DFT results

rev-vdW-DF2 gives Mo4S3Te5 (space group P3m1) a unit cell volume of 272.4 Å³ and a number of atoms in the cell of 12.